the Cr-Pt-Cu compound CrPt$_6$Cu (P4/mmm) (ordering with P4/mmm symmetry, 33% of pairs unlike) was studied in r2SCAN meta-GGA (remark: doubtful: it includes the strain energy of another functional's geometry), where its energy relative to the ordered Fm$\bar{3}$m structure equals -12.46 meV atom⁻¹.